[MACE-MPA-0 (machine-learned potential)] Ni3Mo3Al5Ti (Cmm2) (remark: doubtful: the cell and its end members may not have kept one structure): alloy formation enthalpy from the P4/mmm parent compounds Ti2MoNi and Al2MoNi = -15.64 meV atom⁻¹